MnBa2Te3 (space group Pnma, #62); r²SCAN+rVV10 and HSE06; highest polar LO phonon frequency 201 1/cm
AlAg2BaS4 (space group I222, #23); r2SCAN; C44 20.4 GPa; C55 17.5 GPa; C66 27.2 GPa
PtF4 (space group Fdd2), electrons; r²SCAN+SOC (remark: The electrons are so heavy that they may hop rather than move in bands, which the calculation assumes); 600 K Seebeck coefficient when doped to 1e+18 carriers per cubic centimeter -830 uV/K; 600 K Seebeck coefficient when doped to 1e+19 carriers per cubic centimeter -632 uV/K; 600 K Seebeck coefficient when doped to 1e+20 carriers per cubic centimeter -434 uV/K; 600 K Seebeck coefficient when doped to 1e+21 carriers per cubic centimeter -234 uV/K
TlCsGeO4 (space group P21/m, #11); r2SCAN; computed band gap 1.79 eV
Ca2Sn2S5 (space group Cmc21); r²SCAN+rVV10; mean Bader charge on calcium atoms 1.54 e; mean Bader charge on tin atoms 1.28 e; mean Bader charge on sulfur atoms -1.13 e
ScLuO2BrCl (space group Pmm2, #25); r²SCAN+D3(BJ); min. optical phonon freq. at Γ (imag. as negative) 35.48 1/cm
SrTiAsO (space group P63mc); HSE06; computed smallest direct gap 1.14 eV
cubic In2O3, H interstitial complexed with F on the O site (H_i–F_O); PBE0; association energy (F_O[+] + H_i[+] ⇌ (F_O–H_i)[2+], > 0 is attractive) -0.31 eV
RuNbSi (space group P-6m2, #187), +1% isotropic strain within the (10-10) plane; r2SCAN (remark: without LO-TO splitting); highest-frequency Γ mode without LO–TO splitting 368 1/cm
MgFeIr6 (space group P4/mmm); r2SCAN; free-carrier plasma frequency 4.50 eV; RMS Fermi velocity 3.74 ×10⁵ m/s; ρ_0λ product 10.4 ×10⁻¹⁶ Ω m²; ħω_p,min 4.45 eV; largest principal value of ω_p 4.61 eV; ρ × λ (best axis) 10.0 ×10⁻¹⁶ Ω m²
Sc2CBi (space group R-3m, #166); r2SCAN; Bi-site V_zz -78.8 ×10²¹ V/m²; EFG asymmetry parameter η at the Bi site 0.00; Bi quadrupolar coupling magnitude 804 MHz; highest pure quadrupole resonance frequency of bismuth 134 MHz
YTbSm2N4 (space group P2/m, #10); r2SCAN; NN Tb–N separation 2.47 angstrom; NN Y–N separation 2.47 angstrom; NN Sm–N separation 2.51 angstrom
C14H8CuN8 (space group Cc, #9); r²SCAN+rVV10 shifted to the HSE06 gap; refractive index along the c axis at 589 nm 1.54; refractive index at 589 nm normal to the bc plane 1.93; refractive index n along [010] at λ = 589 nm 1.98
WOF4 (space group I4, #79), Nb on the W site (NbW); r²SCAN+rVV10 with HSE06 band edges (remark: further charges may be stable); E_ZPL (electron capture, initial charge 0) 3.75 eV; structural relaxation energy after a defect of charge 0 captures an electron 2.05 eV; average vibrational quantum for electron capture by a centre of charge 0 44 meV; Huang–Rhys factor S (lower bound, electron capture, q = 0) 46.8; classical CC-diagram barrier to nonradiative electron trapping by a defect of charge 0 0.35 eV; peak photon energy emitted if electron capture by the 0 charge state is radiative 1.70 eV
LaCuPBr (space group R-3m); r²SCAN+rVV10; electron effective mass 0.84 m₀
TiNbN (space group P4/nmm, #129); PBEsol; DOS within ~0.2 eV of E_F 0.383 states/eV per atom; modulus of rigidity (Hill average) 93.71 GPa; Hill Young's modulus E_H 245.2 GPa; elastic constant C11 376.1 GPa; elastic constant C12 195.4 GPa; elastic constant C13 141.5 GPa
Zn4Pt2La3 (space group C2/m, #12); r2SCAN; mean Bader charge on lanthanum atoms 1.50 e; mean Bader charge on platinum atoms -1.57 e; mean Bader charge on zinc atoms -0.34 e
TiSc4N5 (space group I4/mmm, #139); r2SCAN; cell volume per atom 10.9 A^3/atom
SnV3N (space group Pm-3m, #221); LDA; Poisson's ratio (Voigt–Reuss–Hill average) 0.327; v_L (polycrystal) 6.736 km/s; isotropic aggregate V_S 3.412 km/s; Debye temperature from elastic wave velocities 493.0 K
(010)-oriented ZnZr2N surface (space group Cmcm, #63); r2SCAN; vacuum work function 4.67 eV
PbSnZn2Te4 (space group I-4); r2SCAN; min. optical phonon freq. at Γ (imag. as negative) 27.64 1/cm
CoFe3 (space group P2/m, #10); r2SCAN; formation enthalpy -0.10 eV atom⁻¹
CoRhMo2 (space group Pmmm, #47), uniaxial strain ε = +2.4% along [001]; r2SCAN; computed band gap 0.00 eV
NbS3 (space group P21/c, #14), P on the S site (PS), site multiplicity 4, Wyckoff letter e, coordinates 0.13 0.07 0.92; r²SCAN+rVV10 with HSE06 band edges; luminescence band width at room temperature for capture of a hole by the defect with charge -1 0.29 eV